| formula | symmetry | case | theory | remark | result | experiment |
|---|---|---|---|---|---|---|
| Cu₂Pd₄La | No. 139 | - | DFT (r2SCAN) | - | plasma energy ħω_p 3.92 eV; rms band velocity at the Fermi level 5.18 ×10⁵ m/s; product of electrical resistivity ρ and carrier mean free path λ 17.2 ×10⁻¹⁶ Ω m²; lowest Drude plasma frequency 3.74 eV; plasma frequency along the direction where it is highest 4.27 eV; resistivity × MFP along the best axis 14.3 ×10⁻¹⁶ Ω m² | - |
| GaZnAsS | No. 160 | silicon on the gallium site | r2SCAN with HSE06 band edges | - | donor level (+/0) above Ev 1.90 eV; donor level (+/0) below Ec 0.02 eV | - |
| zinc-blende AlAs | F-43m | +0.75% biaxial strain in the (110) plane | DFT (r2SCAN) | - | D_calc 3.658 g/cm^3; average nearest-neighbor distance 2.463 Å; minimum first-shell distance around Al 2.463 Å; longest Al bond length in the first coordination shell 2.472 Å; ε⊥ (normal to the (110) plane) -0.418 % | unstrained AlAs (zincblende, F-43m): density = 3.76 g/cm³ (calculated from lattice parameter) |
| ZnIr₄La₂Ge₃ | No. 115 | neutral vacancy on the iridium sublattice (site 1 of 3), 30-atom simulation cell | DFT (r2SCAN) | - | electronic density of states near the Fermi level (within about 0.4 eV) 0.536 states/eV per atom | - |
| CdZrF6 | Fm-3m | electrons | HSE06 with spin–orbit coupling | - | S (300 K, doping 1e+18 cm⁻³) -444 uV/K; S (300 K, doping 1e+19 cm⁻³) -250 uV/K; S (300 K, doping 1e+20 cm⁻³) -88 uV/K; S (300 K, doping 1e+21 cm⁻³) -26 uV/K | - |
| Ga₃AlIn₂P₄As₂ | No. 5 | - | DFT (PBEsol) | doubtful | low-frequency dielectric constant 13.9 | - |
| ordered WS₁.₅Te₀.₅ | No. 10 | - | r2SCAN+D3(BJ) | - | hole effective mass (harmonic mean over directions) 0.787 m_0; Voigt–Reuss–Hill shear modulus 39.27 GPa; isotropic Young's modulus in the Voigt–Reuss–Hill (VRH) scheme 95.30 GPa; Poisson's ratio (Hill) 0.213 | - |
| Cu2SnSTe2 | Imm2 | - | SG4 | - | electronic density of states near the Fermi level (within about 0.4 eV) 0.270 states/eV per atom | - |
| cubic RuAl(110) covered by hexagonal AlB₂(10-11) | - | - | r2SCAN+rVV10 | - | interfacial work of separation 3.99 J/m^2; closest atomic contact across the interface 2.15 Å; interfacial contact potential -0.28 eV | - |
| phi-In₂Ag | - | (110) surface, outermost layer a half layer of In, subsurface In | DFT (r2SCAN) | - | E_vac − EF 4.05 eV | - |
| Ga₂Ti₂Y | No. 139 | - | DFT (r2SCAN) | - | logarithmic derivative of the magnetic moment with respect to volume 1.16; B 91.0 GPa | - |
| ordered Cs₀.₂₅Li₀.₇₅Br | No. 221 | - | AM05 | - | atomic volume 32.2 Å³/atom | - |